{"formula": "tetragonal CaB2H8", "sg": "#111", "xc": "r2SCAN", "energy of formation [eV per atom]": -0.4}
{"formula": "rhombohedral ZrScPS", "sg": "#160", "xc": "r2SCAN", "energy of formation [eV per atom]": -1.8}
{"formula": "hexagonal CoTc6Ge", "sg": "#187", "xc": "r2SCAN", "energy of formation [eV per atom]": 0.0}
{"formula": "orthorhombic GdLaNa2Te4", "sg": "#66", "xc": "r²SCAN+rVV10", "energy of formation [eV per atom]": -1.6}
{"formula": "monoclinic LiBC2O6", "sg": "#5", "xc": "r²SCAN+D4", "energy of formation [eV per atom]": -1.8}
{"formula": "rhombohedral IrTlSe2", "sg": "#166", "xc": "r²SCAN+rVV10", "energy of formation [eV per atom]": -0.3}
{"formula": "wurtzite CdSe", "xc": "PET-OMAD-S (machine-learned potential)", "energy of formation [eV per atom]": -0.6, "observed": "formation enthalpy -144.8 kJ/mol"}
{"formula": "Cs2Ti2O5", "sg": "C2/m", "xc": "HSEsol", "energy of formation [eV per atom]": -2.8}
{"formula": "monoclinic ordered Na0.5Li0.5N3", "sg": "#12", "xc": "r²SCAN+rVV10", "energy of formation [eV per atom]": -0.2}
{"formula": "tetragonal Fe2V", "sg": "#139", "xc": "PBE", "energy of formation [eV per atom]": -0.1}
{"formula": "orthorhombic EuO2C2N2", "sg": "#43", "xc": "r2SCAN", "energy of formation [eV per atom]": -1.2}
{"formula": "half-Heusler ZrCoSb", "sg": "F-43m", "xc": "AM05", "energy of formation [eV per atom]": -0.8}
{"formula": "tetragonal BiAc2Te", "sg": "#141", "xc": "r2SCAN", "energy of formation [eV per atom]": -1.6}
{"formula": "tetragonal In4Tl2Hg2PtAc2", "sg": "#123", "xc": "r2SCAN", "energy of formation [eV per atom]": -0.5}
{"formula": "tetragonal Pt2Li2B", "sg": "#127", "xc": "r2SCAN", "energy of formation [eV per atom]": -0.6}
{"formula": "cubic Hg3Zr", "sg": "#221", "xc": "r2SCAN", "energy of formation [eV per atom]": -0.1}
{"formula": "orthorhombic Sn2PbGeS4", "sg": "#26", "xc": "r2SCAN", "energy of formation [eV per atom]": -0.5}
{"formula": "orthorhombic BiCuK2", "sg": "#63", "xc": "r2SCAN", "energy of formation [eV per atom]": -0.3}
{"formula": "monoclinic Al2MgGe3", "sg": "#10", "xc": "PBEsol", "energy of formation [eV per atom]": 0.1}
{"formula": "hexagonal Y2O3H3F3", "sg": "#174", "xc": "r²SCAN+rVV10", "energy of formation [eV per atom]": -3.0}
{"formula": "monoclinic Cr2SeBr3", "sg": "#9", "xc": "r²SCAN+rVV10", "energy of formation [eV per atom]": -0.9}
{"formula": "tetragonal PbInTi6N", "sg": "#99", "xc": "LDA", "energy of formation [eV per atom]": -0.6}
{"formula": "Zr2NbCN2", "sg": "P3m1", "xc": "PBE", "remark": "doubtful: it includes the strain energy of another functional's geometry", "energy of formation [eV per atom]": -1.3}
{"formula": "AgCuS", "sg": "Pnma", "xc": "r2SCAN", "energy of formation [eV per atom]": -0.2}
{"formula": "tetragonal Na2OHI", "sg": "#139", "xc": "PBE", "energy of formation [eV per atom]": -1.3}
{"formula": "tetragonal ordered Hg0.5Zn0.5Cl2", "sg": "#82", "xc": "r²SCAN+rVV10", "energy of formation [eV per atom]": -1.1}
{"formula": "Mo2CH", "sg": "I41/amd", "xc": "PBEsol", "energy of formation [eV per atom]": -0.2}
{"formula": "simple cubic Ge", "xc": "PBE", "energy of formation [eV per atom]": 0.2}
{"formula": "Y2NiAl4Si2", "sg": "I4/mmm", "xc": "r2SCAN", "energy of formation [eV per atom]": -0.7}
{"formula": "ZrTi3N4", "sg": "Pm-3m", "xc": "PBE", "energy of formation [eV per atom]": -1.9}
{"formula": "tetragonal ordered PdHg0.5Zn0.5", "sg": "#139", "xc": "r2SCAN", "energy of formation [eV per atom]": -0.4}
{"formula": "monoclinic TaHg3ClF5", "sg": "#8", "xc": "r²SCAN+rVV10", "energy of formation [eV per atom]": -2.2}